r²SCAN run on LaCa5S6 (C2/m) finished: reflectivity for light of wavelength 450 nm = 13 %, reflectivity for light of wavelength 550 nm = 10 %, reflectivity for light of wavelength 633 nm = 7 %, reflectivity for light of wavelength 650 nm = 7 %
r²SCAN run on Rb4HCl3 (Cmmm) finished: lowest zone-center optical phonon frequency (negative if imaginary) = 40.55 cm-1, average electronic part of the relative permittivity = 2.320, static refractive index n(0) averaged over directions = 1.523
PBEsol+DMFT run on InCr2Cl6 (11-20) surface (P-31m), slab thickness = 12.4 Å finished: largest local d moment surviving at long times in the paramagnet = 3.982 μ_B, largest unscreened (instantaneous) d-shell local moment = 4.045 μ_B
r²SCAN run on AuRhMg2 (P4/mmm) finished: elastic constant C11 = 152 GPa, elastic constant C12 = 102 GPa, elastic constant C13 = 76.2 GPa, elastic constant C33 = 192 GPa, elastic constant C44 = 67.0 GPa, elastic constant C66 = 78.8 GPa
r²SCAN+U run on Sn2Cr7Ga2Zn2Ba2O22 (P-3m1), for T = 300 K finished: frequency ω at which the normalized cumulative κL of 100 nm grains reaches 50% = 94 cm-1, frequency ω at which the normalized cumulative κL of 100 nm grains reaches 90% = 312 cm-1
r²SCAN run on MgScY4 (P4/mmm) finished: imaginary part of the dielectric constant due to interband transitions at 3 eV = 8.8, imaginary part of the dielectric constant due to interband transitions at 5 eV = 4.4
r²SCAN+U run on MoV2CsO8 (P-1) finished: calculated minimum direct band gap = 1.12 eV
r²SCAN+rVV10 run on C4H8ClCuOS (P21/c) finished: Cu 3d orbital occupancy per atom = 9.8, occupied Cu 3d band center relative to the valence band maximum = -1.12 eV, H 1s orbital occupancy per atom = 0.6, occupied H 1s band center relative to the valence band maximum = -6.02 eV, C 2p orbital occupancy per atom = 2.8, occupied C 2p band center relative to the valence band maximum = -6.24 eV
r²SCAN+rVV10 run on SnCsSe3 (010) surface (P-1), Cs termination above Se, from the bulk band edges finished: surface IP = 4.7 eV
r²SCAN run on cubic calcium hexafluorozirconate (Fm-3m), biaxially strained by +1.6% in the (001) plane finished: atomic volume = 20 Å3/atom
r²SCAN run on sulvanite-type NbCu3Te4 finished: hole Fröhlich coupling constant = 0.079, electron polaron coupling constant α = 0.12
r²SCAN run on TaNi2Ir (P4/mmm), 193Ir Mössbauer spectrum finished: Ir isomer shift δ (vs. Ir metal) = 1.17 mm/s